DFT (r2SCAN) predicts that the (100) face of La2Pt4AlSi3 in P-4m2 (remark: on the LaPt2AlSi side of (100), S next to Al and La, H to Pt and Si) has an energy of H2S's fragments side by side in r2SCAN of -2.59 eV.